Simulation summary

## cubic Al1 O4 V1 in F-43m, Al-site Ge (Ge_{Al}), 25% Ge
B3PW91 results
calculated widest gap in the density of states around E_F: 3.774 eV
calculated electronic gap between occupied and empty levels: 0.000 eV
net μ_spin per cell: 1 μB
largest local spin magnetic moment μ_spin: 0.267 μB

## tetragonal Ge1 La2 O8 W1 in I-4
r²SCAN results
remark: elastically unstable
elastic stiffness constant C11: 181 GPa
elastic stiffness constant C12: 142 GPa
elastic stiffness constant C13: 92.4 GPa
elastic stiffness constant C33: 188 GPa
elastic stiffness constant C44: 17.4 GPa
elastic stiffness constant C66: 17.9 GPa

## tetragonal Al2 Co3 Zr1 in P4/mmm
r²SCAN results
formation energy: -0.37 eV/atom

## orthorhombic Ba2 Mn1 Sc1 Te5 in Cmc2_1
r2SCAN+rVV10 results
rms displacement of Sc along the a axis at 298 K: 0.108 Å
root-mean-square displacement of scandium atoms along b at 298 K: 0.129 Å
298 K rms displacement ⟨u_c²⟩^(1/2) of scandium atoms: 0.120 Å
rms displacement of Te along the a axis at 298 K: 0.117 Å
root-mean-square displacement of tellurium atoms along b at 298 K: 0.132 Å
298 K rms displacement ⟨u_c²⟩^(1/2) of tellurium atoms: 0.138 Å

## trigonal Ac2 O3 in P-3m1, electron transport
r2SCAN with spin–orbit coupling results
maximum PF/τ at 300 K with a Seebeck coefficient of at least 100 μV/K in magnitude: 19 ×10¹⁰ W/(m K² s)

## orthorhombic Ca1 Mn1 S3 Sr1 in Cmcm
r2SCAN and HSE06 results
static ε_r: 10.6

## Bi4Ge3O12 in I4/mmm
vdW-DF3-opt1 results
calculated lowest direct band-gap energy E_dir: 1.948 eV
observed: Bi4Ge3O12 (eulytite, I-43d): band gap 4.1 eV (298 K, approximate value)

## tetragonal Ba2 La1 N2 Nd1 in P4mm
HSE results
calculated E_gap: 0.00 eV